With HSE06 hybrid DFT, we obtain for Co at the Al position in Zr$_{18.18}$Al$_{18.18}$O$_{63.64}$ glass (at.%) (mean value for the sites sampled) (remark: this method missed its lab check; a learned potential made the glass; only 3 of 6 sites gave a value) a vertical (Franck–Condon) 0 → +1 transition level above the VBM of 0.24 eV and an unrelaxed charge transition level, energy below E$_{CBM}$, 0 → +1 in the 0 geometry of 5.05 eV.
Calculations on Pd$_{6}$Ba$_{5}$ (Cmmm) with r2SCAN meta-GGA yield a V/N of 29.3 A^3/atom.
Calculations on CaMgCo4 (F-43m) (+1.5% uniaxial strain along [001], other dimensions held) with GGA-PBEsol yield a mean nearest-neighbor separation of 2.579 angstrom, a shortest bond length from Mg to its first coordination sphere of 2.873 angstrom and a distance from magnesium to the furthest atom in its first coordination sphere of 3.016 angstrom.
Calculations on Cu$_{3}$Nb$_{3}$C (Fd-3m) with r2SCAN meta-GGA yield a 4d-projected local density of states at the Fermi level per eV per niobium atom of 0.75, a 3d-projected local density of states at the Fermi level per eV per copper atom of 0.14 and a 2p-projected local density of states at the Fermi level per eV per carbon atom of 0.091.
With r2SCAN meta-GGA, we obtain for Cu$_{2}$B$_{2}$Se$_{3}$S (C2) a hole effective mass at 20° from the c* axis of 0.24 m₀, a b-axis hole mass m$_{h}$,b of 0.61 m₀ and a hole effective mass at 20° from the a axis of 2.7 m₀.
Calculations on Al$_{2}$AuCuS$_{4}$ (I-42m) with r2SCAN meta-GGA (remark: without LO-TO splitting) yield a highest phonon wavenumber at q = 0 (without LO–TO splitting) of 442 1/cm.
With Boltzmann equation in r2SCAN, we obtain for HfMgS$_{3}$ (R3c) (temperature: 300) an average lattice thermal conductivity at 300 K from the Boltzmann transport equation with r2SCAN of 3.63 W m⁻¹ K⁻¹, a r2SCAN phonon thermal conductivity κ$_{ph}$ in the direction of poorest heat conduction at 300 K of 3.30 W m⁻¹ K⁻¹, a r2SCAN Boltzmann-transport lattice thermal conductivity anisotropy (highest/lowest direction) at 300 K of 1.33, a mean fractional phonon linewidth at T = 300 K from r²SCAN Boltzmann transport calculations of 2.49 % and a relative coherence contribution to the lattice thermal conductivity at 300 K (BTE, r2SCAN) of 6.36 %.
With r2SCAN meta-GGA, we obtain for Al$_{4}$Cu$_{2}$AgIr (P3m1) (-0.8% [0001] uniaxial strain) an a-axis length of 4.203 angstrom, a c of 7.780 angstrom, a density ρ of 7.467 g/cc, a mean nearest-neighbor separation of 2.516 angstrom, a shortest bond length from Cu to its first coordination sphere of 2.515 angstrom and a distance from copper to the furthest atom in its first coordination sphere of 3.207 angstrom.
With r2SCAN+rVV10, we obtain for RhBa (R-3m) a g(E$_{F}$) of 1.09 per eV per atom.
With r2SCAN+rVV10, we obtain for Nd$_{4}$S$_{3}$Br$_{6}$ (C2/c) a hole effective mass along a of 3.5 m₀, a b-axis hole mass m$_{h}$,b of 5.1 m₀ and a hole effective mass perpendicular to the ab plane of 8.0 m₀.
Calculations on electrons in Li6AsS5I (Cc) with r2SCAN+SOC yield a thermoelectric power at 600 K and a carrier density of 1e+18 cm⁻³ of -447 μV K⁻¹ and a thermoelectric power at 600 K and a carrier density of 1e+19 cm⁻³ of -254 μV K⁻¹.
Calculations on Pd$_{5}$V$_{4}$ (I4/mmm) with r2SCAN meta-GGA yield a C$_{11}$ of 258 GPa, a C$_{12}$ of 100 GPa, a C$_{13}$ of 143 GPa, a C$_{33}$ of 201 GPa, a C$_{44}$ of 98.1 GPa and a C$_{66}$ of 62.5 GPa.
Calculations on FeCa$_{2}$N$_{2}$ (C2/m) (for T = 300 K) with r2SCAN meta-GGA yield a phonon thermal conductivity of 9.8 W m⁻¹ K⁻¹, an isotopically pure lattice thermal conductivity of 9.9 W m⁻¹ K⁻¹, a κ$_{L}$ at 100 nm grain size of 6.2 W m⁻¹ K⁻¹, a lattice component of thermal diffusivity of 4.5 mm²/s, an isochoric heat capacity per unit volume of 2.18 MJ/(m³ K) and a heat-capacity-weighted anharmonic phonon linewidth as a percentage of frequency of 1.4.
Calculations on LaPt5Si3 (Cmcm) with r2SCAN meta-GGA yield an ε$_{2}$^inter(3 eV) of 12 and an ε$_{2}$^inter(5 eV) of 8.3.
With r2SCAN meta-GGA, we obtain for Ga$_{4}$PdIr$_{3}$La$_{2}$ (P-4m2) an E$_{f}$ of -0.83 eV per atom.
With HSE06 hybrid DFT, we obtain for molybdenum tetrafluoride (P4$_{2}$/mnm) a calculated energy band gap of 2.69 eV.
Calculations on WK$_{2}$F$_{6}$ (C2/m) with r2SCAN+U yield an antiferromagnetic ordering temperature of 2.4 K, a magnetic ordering temperature in the mean-field approximation of 3.6 K, a Curie–Weiss θ of -3.7 K, a magnon energy bandwidth of 0.94 meV, a highest magnon speed of 0.50 km s⁻¹ and a lowest magnon propagation speed of 0.26 km s⁻¹.
With r2SCAN meta-GGA, we obtain for IrRuF$_{6}$ (P312) an antiferromagnetic ordering temperature of 6.1 K, a magnetic ordering temperature in the mean-field approximation of 12 K, a Curie–Weiss θ of -5.3 K, a magnon energy bandwidth of 6.9 meV, a highest magnon speed of 3.0 km s⁻¹ and a lowest magnon propagation speed of 1.2 km s⁻¹.
With r2SCAN meta-GGA, we obtain for CrHgTeO$_{6}$ (C2/c) an occupation n_5d per Hg atom of 9.8, an occupied Hg 5d band center relative to the valence band maximum of -5.40 eV, an occupation n_3d per Cr atom of 3.9, an occupied Cr 3d band center relative to the valence band maximum of -2.93 eV, an occupation n_5s per Te atom of 0.7 and an occupied Te 5s band center relative to the valence band maximum of -10.13 eV.
With HSE06 hybrid DFT, we obtain for GaScYLaC (Pmmm) (m/n superlattice, m = 1, n = 1) (remark: doubtful: it includes the strain energy of another functional's geometry) an E$_{f}$ of -0.52 eV per atom.
With r2SCAN+rVV10 with HSE06 band edges, we obtain for La at the Ca position in Bi$_{3}$Ca$_{5}$F (I4/mcm) (4c position, (x, y, z) = (0, 0, 0), growth chemical potentials minimizing the defect's E$_{form}$) an energy of defect formation with the Fermi level at the gap centre of 0.22 eV.
With r2SCAN meta-GGA, we obtain for WMoPt4 (P4/mmm) an E$_{f}$ of -0.32 eV per atom.
With HSE03, we obtain for SnCuRhMg (F-43m) a V/N of 15.8 A^3/atom.
Calculations on CrAl$_{6}$Sr$_{4}$O$_{16}$ (I-4m2) with r2SCAN meta-GGA (remark: has imaginary modes) yield an electronic contribution to the dielectric constant of 2.64, a RI of 1.62, a birefringence of 0.005, a below-bandgap Fresnel reflectance of 0.057, an electronic part of the polarisability (α$_{el}$) of 35.6 Å³ per formula unit and a highest polar LO phonon frequency of 992 1/cm.